Mg4CoO5 in P-1 by r2SCAN+U → mean local plus induced spin moment per Co atom 3 Bohr magnetons
TbCuB5O10 in Ibam by r2SCAN+U → O 2p PDOS per atom integrated over occupied states 4.9, centre of gravity of the occupied O 2p states with respect to the top of the valence band -3.58 eV
MgCo3(P2O7)2 in P21/c by r2SCAN+U → Co 3d PDOS per atom integrated over occupied states 7.2, centre of gravity of the occupied Co 3d states with respect to the top of the valence band -2.46 eV, P 3p PDOS per atom integrated over occupied states 1.1, centre of gravity of the occupied P 3p states with respect to the top of the valence band -6.17 eV, O 2p PDOS per atom integrated over occupied states 5.1, centre of gravity of the occupied O 2p states with respect to the top of the valence band -3.80 eV
Fe3Rh3Ir2 in Pmmm by DFT-r2SCAN → N(EF) 0.75 per eV per atom
Rb6SrBr8 in R-3 by r2SCAN+rVV10 → dNN(Sr–Br) 3.03 Å, dNN(Rb–Br) 3.41 Å
cubic Au (111) deposited on monoclinic Zn3Mo2O9 (001) by r2SCAN+rVV10 (remark: this method failed a lab check: work of separation) → work of separation 0.666 J/m2
Cd4HgZnTe6 in P3m1, +2% [0001] uniaxial strain by Stillinger-Weber (force field) → strain energy per atom 2.297 meV per atom, applied uniaxial stress (σ > 0 for tension) 1.129 GPa
SnSi7 in Cm, -0.8% biaxial strain in the (001) plane by evGW0@r2SCAN → calculated energy band gap 0.77 eV
hexagonal La2O3 in P-3m1, C on O's site by DFT-HSE06 (remark: the host may rearrange around C_O(+4)) → spin magnetic moment in the +4 charge state 0 Bohr magnetons
YScSb2, (001)-oriented film, slab thickness ca. 8 Å, Miller indices {110} referred to the underlying cubic lattice by DFT-r2SCAN → average DOS within approximately ±0.2 eV of the Fermi level 0.142 states/eV per atom
C5H3NOS in P21/c by r2SCAN+rVV10 → ΔHf -0.03 eV per atom
RuPt5 in P4/mmm by DFT-r2SCAN → atomic volume 15.0 Å^3/atom
Eu2BN2I in P21/m by DFT-r2SCAN → bulk modulus 38 GPa
ScPd5Al2 in I4/mmm by DFT-r2SCAN → mean Bader basin volume V_Bader of Sc 10.3 Å³, mean Bader basin volume V_Bader of Pd 19.5 Å³, mean Bader basin volume V_Bader of Al 5.7 Å³
BaSrH2F6 in C2/c by DFT-r2SCAN → dNN(H–F) 1.05 Å, dNN(Sr–F) 2.48 Å, dNN(Ba–F) 2.60 Å
Sr6Al7O16F in I-42d, O self-interstitial (O_i) by r2SCAN with HSE06 band edges → number of unpaired electrons in the +1 charge state 1, number of unpaired electrons in the 0 charge state 0.00, number of unpaired electrons in the -1 charge state 1, number of unpaired electrons in the -2 charge state 0.00
Ba3Sr4Ag4 in Immm by DFT-r2SCAN → mean Bader effective charge QB of Ba 1.02 e, mean Bader effective charge QB of Sr 1.01 e, mean Bader effective charge QB of Ag -1.78 e
Cs2PbNiBr6 in Fm-3m by r2SCAN+U+rVV10 → ΔHf -1.35 eV per atom
Cu2CdSnSe3S in Cm by r2SCAN+SOC (remark: The undoped crystal's own electrons and holes change the coefficient by 10 μV/K or more up to 10¹⁹ per cm³ at 300 K, up to 10²⁰ at 600 K and up to 10²⁰ at 900 K, and the second set's often at heavier doping and lower temperature too. Those values, of which some even have their sign reversed, hang on the gap, and on giving electrons and holes the same relaxation time. r2SCAN usually makes a gap too narrow. HSE06 gives these bands a gap of 0.71 eV) → intrinsic conductivity per relaxation time σ/τ at room temperature along the least conductive axis 0.28 ×10¹⁸ per Ω m s, intrinsic conductivity per relaxation time σ/τ at 600 K along the least conductive axis 1.2 ×10¹⁸ per Ω m s, intrinsic conductivity per relaxation time σ/τ at 900 K along the least conductive axis 2.5 ×10¹⁸ per Ω m s
Ba4PaRu3O12 in Cm by DFT-r2SCAN → electron effective mass 7.90 m_e
Ti3O3N2 in Cmcm by DFT-r2SCAN → electron effective mass 1.10 m_e
MgHg2Cl6 in C2/m by LDA+U → atomic volume 23.1 Å^3/atom
ZrIrGe2 in Immm by DFT-r2SCAN → interband contribution to ε2 at 3 eV 20, interband contribution to ε2 at 5 eV 11
Ca2CoC in I-42d by DFT-r2SCAN → ΔHf -0.03 eV per atom